{"formula": "luzonite-type Ga3InAs4", "xc": "GFN1-xTB (tight binding)", "cell volume V [Å³]": 194.4, "number of formula units Z": 1}
{"formula": "monoclinic potassium lanthanum palladium oxide (KLaPdO3)", "sg": "C2/m, #12", "xc": "PBE", "volume of the conventional unit cell [Å³]": 397.3, "number of atoms in the cell": 24}
{"formula": "Ba2AuBi", "sg": "Fm-3m", "xc": "PET-OMat-S (machine-learned potential)", "unit-cell volume (16 atoms) [Å³]": 599.2}
{"formula": "tetragonal lithium silver arsenide (Li5Ag2As)", "sg": "P4/mmm, #123", "xc": "r2SCAN", "unit-cell volume (8 atoms) [Å³]": 122.1}
{"formula": "hexagonal barium arsenide (BaAs)", "sg": "P-62m, #189", "xc": "PBEsol", "conventional cell volume [Å³]": 418.3, "number of formula units Z": 6}
{"formula": "cubic Ta-Nb compound TaNb", "sg": "Fd-3m, #227", "xc": "MACE-MPA-0 (machine-learned potential)", "volume of the conventional unit cell [Å³]": 292.2, "number of formula units Z": 8, "volume per atom [Å³]": 18.26}
{"formula": "orthorhombic sodium bismuth zirconium oxide (NaBiZr2O6)", "sg": "Imm2, #44", "xc": "HSE06", "volume of the conventional unit cell [Å³]": 267.6, "number of atoms in the cell": 20}
{"formula": "α-UO3", "sg": "P-3m1, #164", "xc": "SevenNet-0 (machine-learned potential)", "cell volume [Å³]": 51.98, "number of atoms in the cell": 4}
{"formula": "ZrFe2Sn", "sg": "Fm-3m", "xc": "r2SCAN", "volume of the unit cell (Z = 4) [Å³]": 238.3}
{"formula": "tetragonal lead zirconium titanium oxide (Pb2ZrTiO6)", "sg": "I4/m, #87", "xc": "BLYP", "volume of the conventional unit cell (20 atoms) [Å³]": 277.1, "volume per atom [Å³]": 13.85}
{"formula": "monoclinic copper indium antimonide (CuIn4Sb)", "sg": "C2/m, #12", "xc": "PBEsol", "volume of the unit cell (Z = 2) [Å³]": 286.4}
{"formula": "MnCu14Sn", "sg": "P4/mmm", "xc": "HSE06", "volume of the unit cell (16 atoms) [Å³]": 206.2}
{"formula": "tetragonal Zr-Pb compound ZrPb", "sg": "I41/amd, #141", "xc": "PET-OMat-S (machine-learned potential)", "volume of the conventional unit cell (8 atoms) [Å³]": 194.6}
{"formula": "triclinic ruthenium tin phosphide (RuSn4P4)", "sg": "P1, #1", "xc": "Hartree-Fock", "conventional cell volume [Å³]": 216.4, "number of formula units Z": 1}
{"formula": "triclinic C12H26Cl4N2O2Pt", "sg": "P-1, #2", "xc": "r²SCAN+rVV10", "unit cell volume [Å³]": 478.5, "number of formula units Z": 1, "volume per atom [Å³]": 10.18}
{"formula": "tetragonal Hf-Ti-Mo-Au compound HfTiMoAu", "sg": "P4mm, #99", "xc": "optB88-vdW", "conventional cell volume (Z = 1) [Å³]": 70.91}
{"formula": "monoclinic hafnium zirconium carbide (HfZrC)", "sg": "C2/m, #12", "xc": "r2SCAN", "unit cell volume [Å³]": 201.8, "number of formula units Z": 4, "volume per atom [Å³]": 16.82}
{"formula": "orthorhombic Rh-Pd-Be compound RhPdBe2", "sg": "Cmmm, #65", "xc": "r2SCAN", "unit-cell volume [Å³]": 172.6, "number of formula units Z": 4, "volume per atom [Å³]": 10.79}
{"formula": "WC-type MoN", "xc": "PW91", "cell volume V [Å³]": 20.31, "number of atoms in the cell": 2}
{"formula": "monoclinic magnesium indium carbide (Mg2InC)", "sg": "Cm, #8", "xc": "r2SCAN", "unit cell volume (128 atoms) [Å³]": 2511}
{"formula": "rutile TiO2", "sg": "P42/mnm", "xc": "r2SCAN", "unit-cell volume (Z = 2) [Å³]": 62.70}
{"formula": "triclinic Li2TeO4", "sg": "P-1, #2", "xc": "r2SCAN", "unit cell volume [Å³]": 151.2, "number of atoms in the cell": 14}
{"formula": "tetragonal lead zinc hydride (Pb2ZnH6)", "sg": "I4/mmm, #139", "xc": "PET-MAD-S 1.6 (machine-learned potential)", "unit cell volume [Å³]": 205.1, "number of atoms in the cell": 18}
{"formula": "rhombohedral LaBiOS2", "sg": "R-3m, #166", "xc": "r²SCAN+rVV10", "conventional cell volume (hexagonal axes) [Å³]": 690.0, "number of atoms in the cell": 30}
{"formula": "Tb6FeBi2", "sg": "P-62m", "xc": "PET-OMat-S (machine-learned potential)", "cell volume V (Z = 1) [Å³]": 253.9, "volume per atom [Å³]": 28.21}
{"formula": "tetragonal niobium vanadium silicide (Nb2VSi2)", "sg": "P4/mbm, #127", "xc": "PET-OMat-S (machine-learned potential)", "volume of the unit cell [Å³]": 152.0, "number of atoms in the cell": 10, "volume per atom [Å³]": 15.20}
{"formula": "tetragonal Cs2SnClBr5", "sg": "I4mm, #107", "xc": "r2SCAN", "volume of the unit cell (18 atoms) [Å³]": 650.1}
{"formula": "monoclinic Ta3Nb3S4O4", "sg": "Pm, #6", "xc": "PBEsol", "volume of the conventional unit cell [Å³]": 227.9, "number of formula units Z": 1, "volume per atom [Å³]": 16.28}
{"formula": "orthorhombic cesium iridium oxide (CsIrO4)", "sg": "Pbcm, #57", "xc": "r2SCAN", "volume of the unit cell (24 atoms) [Å³]": 368.9}
{"formula": "monoclinic La6Sn2SbTe3", "sg": "C2/m, #12", "xc": "r²SCAN+rVV10", "volume of the conventional unit cell (Z = 2) [Å³]": 835.2}
{"formula": "hcp Ru", "xc": "PET-MAD-S 1.6 (machine-learned potential)", "cell volume V [Å³]": 27.03, "number of atoms in the cell": 2}
{"formula": "monoclinic rubidium iron chromium oxide (RbFeCr2O8)", "sg": "C2/m, #12", "xc": "r2SCAN", "volume of the conventional unit cell (Z = 2) [Å³]": 380.9, "volume per atom [Å³]": 15.87}